## Fe$_{2}$AlB$_{2}$ MAB phase
DFT (r2SCAN) results
conventional cell volume: 90.40 Å³
number of formula units Z: 2
volume per atom: 9.040 Å³

## Ca$_{2}$BiSbO$_{6}$ [#12]
DFT-PBEsol results
conventional cell volume (Z = 2): 278.4 Å³

## vanadium beryllium silicide V$_{3}$Be$_{2}$Si [#63]
DFT (r2SCAN) results
conventional cell volume: 274.8 Å³
number of formula units Z: 4

## Na$_{17}$BaMg$_{18}$RhBi$_{17}$ [#8]
r²SCAN+rVV10 results
conventional cell volume (108 atoms): 3066 Å³

## α-Rh$_{2}$As
DFT (r2SCAN) results
conventional cell volume: 184.3 Å³
number of atoms in the cell: 12
volume per atom: 15.36 Å³

## PbTl$_{2}$Se$_{2}$O$_{8}$ [#166]
r²SCAN+rVV10 results
conventional cell volume (hexagonal axes): 623.7 Å³
number of atoms in the cell: 39

## GeCl$_{4}$ (germanium tetrachloride) [#217]
r²SCAN+rVV10 results
conventional cell volume (10 atoms): 333.0 Å³

## CaZn2As2 [P-3m1]
DFT-PBE results
conventional cell volume: 106.8 Å³
number of atoms in the cell: 5
volume per atom: 21.35 Å³